SbSI (space group #62)
functional: r2SCAN+rVV10
energy above hull: 37 meV/atom
cohesive energy: 2.78 eV/atom
density: 4.75 g/cm³
formation energy with spin-orbit coupling: -0.328 eV/atom
experimental value: density 5.33 g/cm³ (308 K, X-ray); SbSI (phase not stated): formation enthalpy -25.4 kcal/mol, or -0.367 eV/atom (vapour pressure measurement)